Computed values

HSE06 predicts that Tl2BiFeO6 in C2/c has a calculated band gap of 2.4 eV.
r²SCAN gives Zr2Rh3Ge in P63/mmc, hexagonal an interband ε2 (3 eV) of 18 and an interband ε2 (5 eV) of 9.7.
HSE06 gives the (010) facet of thenardite-type Ag2SO4 (outermost layer 2 O, subsurface Ag, from the bulk band edges) a surface ionization energy of 7.2 eV.
r²SCAN gives Rh2Co7Ni in P3m1, trigonal (at 20 GPa) a net magnetic moment of 1.4 μB per atom.
r2SCAN+D3(BJ)-ATM gives Mg3CdO4 in Cmmm a mean electronic relative permittivity of 3.529 and a long-wavelength refractive index (mean over directions) of 1.879.
r2SCAN, of the electrons alone, at long wavelengths gives Ba5W2N7 in P-1, triclinic a birefringence of 0.129 and a refractive index of 2.381.
HSE06 gives CdSO4 in Cmcm, orthorhombic a calculated smallest direct gap of 5.421 eV.
r2SCAN+D4 gives Sb4As3 in R-3m, rhombohedral a volume of 27 Å³ per atom.
r2SCAN+U predicts that tetragonal KCrF3 has an electron mass (in the ab plane) of 11 m_e and an electron mass (along c) of 1.3 m_e.
r²SCAN predicts that YBiWO6 in P-31c, trigonal has a field gradient Vzz (Y) of 7.81 ×10²¹ V/m², a field gradient's asymmetry (Y) of 0.00, a field gradient Vzz (Bi) of -1.97 ×10²¹ V/m², a field gradient's asymmetry (Bi) of 0.00, a quadrupole coupling size (Bi) of 20.1 MHz and a highest NQR line (Bi) of 3.35 MHz.
r²SCAN predicts that CoInGa2 in Cmcm has a bulk modulus of 102 GPa.
r2SCAN+rVV10 gives KSc(SO4)2 in C2/m a formation energy of -2.3 eV per atom.
r²SCAN predicts that Co5Ni6Rh in Cmmm, orthorhombic has a plasma frequency of 6.28 eV, a rms Fermi velocity of 4.97 ×10⁵ m/s, a resistivity times mean free path of 7.66 ×10⁻¹⁶ Ω m², a lowest plasma frequency of 6.10 eV, a highest plasma frequency of 6.41 eV and a resistivity times mean free path along best axis of 7.41 ×10⁻¹⁶ Ω m².
r2SCAN+U predicts that ferrobustamite (Ca5FeSi6O18) has an elastic constant (C45) of -0.6 GPa, an elastic constant (C46) of 0.2 GPa and an elastic constant (C56) of 1.2 GPa.
PBEsol predicts that Sc6InBi2S3 in C2/m (on the lattice of Sc6InGa2S3) has a lowest optical phonon at the zone centre (negative if imaginary) of 53.48 cm⁻¹.
LDA predicts that 1T-TiTe2 (+3% shear strain between [1-100] and [11-20]) has a lowest optical phonon at the zone centre (negative if imaginary) of 102.7 cm⁻¹.
HSE06 + SOC gives BiAs2S4 in P1, triclinic a undoped Seebeck coefficient (900 K) of -161 μV/K.
r2SCAN with HSE06 band edges predicts that a lithium vacancy defect (Vac(Li)) in Li2CN2 in I4/mmm, tetragonal (remark: further charges may be stable) has an emission width at 300 K (electron capture at charge 0) of 0.64 eV.
HISS gives a film, in (100) orientation, of SrO2 (about 10 Å thick, with Se for the outermost O) a calculated band gap of 3.2 eV.
r²SCAN predicts that β-Cs2I4O11 has a formation energy of -0.7 eV per atom.
r2SCAN+rVV10 gives In2SnSb3 in Cc a states at Fermi level with spin-orbit coupling of 0.34 per eV per atom.
r2SCAN shifted to the HSE06 gap predicts that CuGaSeS in I212121, orthorhombic has a refractive index at 589 nm (along a) of 3.05, a refractive index at 589 nm (along b) of 3.05 and a refractive index at 589 nm (along c) of 2.99.
r²SCAN predicts that iridium dissolved at low concentration in W5Si3-type Cr5Si3 (remark: it replaces Cr; with a chemical potential of -0.1 eV for the replaced atom) has a heat of solution from its element of -0.65 eV.
HSE06 predicts that TaNi6Sn in P4/mmm, tetragonal (+2% biaxial strain in the (110) plane) (remark: without LO-TO splitting) has a highest zone-center phonon frequency of 253 cm⁻¹.